compound & symmetry & method & result \\
\hline
Al3 B2 Ga1 N6 & P3m1 & PET-OMat-S (machine-learned potential) & volume of the conventional unit cell 111.6 Å³; number of formula units Z 1 \\
Cl6 Cs2 K1 Rh1 & Fm$\bar{3}$m & PET-OMat-S (machine-learned potential) & unit cell volume 1260 Å³; number of atoms in the cell 40 \\
W2N3I3 & Pm & r2SCAN+rVV10 & cell volume V (Z = 1) 189.9 Å³ \\
La2 O6 Sn1 Sr1 & R$\bar{3}$ & PBEsol+D3(BJ) & unit-cell volume (hexagonal axes, Z = 3) 458.6 Å³ \\
N2 P1 U2 & I4/mmm & r2SCAN & conventional cell volume (Z = 2) 165.7 Å³ \\
H1 Hf2 Ir6 & Fm$\bar{3}$m & r2SCAN & conventional cell volume 498.6 Å³; number of atoms in the cell 36 \\
C$_8$H$_{16}$CaO$_9$P$_2$ & C2/c & r2SCAN+rVV10 & cell volume V 1380 Å³; number of atoms in the cell 144; volume per atom 9.580 Å³ \\
Mg2 Tl1 Y3 & P$\bar{3}$m1 & r2SCAN & unit-cell volume 163.1 Å³; number of formula units Z 1 \\